Simulation summary

[AMSET without the carriers' screening of phonons (r²SCAN's bands fitted to HSE06's, with spin-orbit coupling)] rhombohedral ZrSnTe3 (zirconium tin telluride) in #148: Seebeck coefficient with 10¹⁹ holes per cm³ at 600 K by AMSET = 297 μV/K, rate at which polar phonons scatter holes in the pure crystal at 600 K = 89.8 per ps, share of polar phonons in the pure crystal's scattering of holes at 600 K = 93 %
[AMSET without the carriers' screening of phonons (r²SCAN's bands fitted to HSE06's, with spin-orbit coupling)] orthorhombic ordered SnTe0.2S0.8 in #36, temperature: 600, bands: hse06, carriers: holes, doping: 19: Seebeck coefficient with 10¹⁹ holes per cm³ at 600 K by AMSET = 395 μV/K, peak power factor with holes at 600 K by AMSET = 8.3 μW/(cm K²), peak power factor with holes at 600 K by AMSET along the best axis = 11.8 μW/(cm K²), ratio of the best axis's peak power factor with holes at 600 K by AMSET to the worst axis's at that doping = 2.0, peak figure of merit with holes at 600 K for an assumed lattice = 0.41